| compound | space group | system | theory | remark | ΔE_sub [eV] |
|---|---|---|---|---|---|
| Ba3SrPt | R-3m | La substituting for Sr, 1 in 7 | r²SCAN | doubtful: it includes the strain energy of another functional's geometry | 1.1 |
| δ-lithium aluminate | - | Al-site Cd (CdAl), 1 in 10 | SevenNet-0 (machine-learned potential) | - | 6.6 |
| Cu3NbS2Te2 | Cmm2 | P substituting for S, 1 in 8 | GGA-PBEsol | - | 1.6 |
| Sc3NbO | R-3m | Bi substituting for Nb, 1 in 7 | r2SCAN+D3(BJ)-ATM | - | -3.3 |
| wurtzite-stannite CZTS | - | Zn-site In (InZn), 1 in 4 | GGA-PBEsol | - | 1.1 |
| TaMoAs2 | P-3m1 | Nb substituting for Mo, 1 in 9 | r²SCAN | - | -1.1 |
| Ba2F5 | Ibam | Se substituting for F (site 2 of 3), 1 in 20 | r²SCAN | doubtful | -3.5 |
| Zn₂Ca₃As₄ | #12 | Zn-site Mg (MgZn), 1 in 8 | r²SCAN | - | -0.5 |
| Hf₄In₂ScN₇ | #12 | In-site Pb (PbIn), 1 in 4 | vdW-DF2 | doubtful: it includes the strain energy of another functional's geometry | 0.5 |
| TaFeMg₂O₆ | #146 | Fe-site Ru (RuFe), 1 in 4 | SOGGA | not the ground state; doubtful: it includes the strain energy of another functional's geometry | 1.6 |
| ZnCd₂MgO₄ | #8 | Mg-site Al (AlMg) (site 1 of 2), 1 in 4 | HSE06 | doubtful: it includes the strain energy of another functional's geometry | -1.0 |
| Sn₂AsTe | #160 | As-site Al (AlAs), 1 in 7 | GGA-PBEsol | - | 0.6 |
| 2H-silicon carbide | - | C-site Se (SeC), 1 in 36 | r²SCAN | - | 6.3 |
| Co₅RuTa₂ | #65 | Ru-site Ni (NiRu), 1 in 4 | MS-B86bl | doubtful: it includes the strain energy of another functional's geometry | -0.3 |
| SnHfMn₂O₆ | #146 | Mn-site Ga (GaMn) (6-fold site), 1 in 8 | SOGGA | doubtful: it includes the strain energy of another functional's geometry | 0.6 |
| VHf₂C₃ | #139 | C-site P (P_C) (next to 2 Hf and 4 V), 1 in 15 | GGA-PBEsol | - | -0.7 |
| ordered Si₀.₅Ge₀.₂₅Sn₀.₂₅ | #1 | Sn-site Mg (MgSn) (next to 4 Si), 1 in 8 | r²SCAN | doubtful: it includes the strain energy of another functional's geometry | 1.0 |
| CuPd₄ | #139 | Cu-site Zn (ZnCu), 1 in 5 | r²SCAN | - | -1.2 |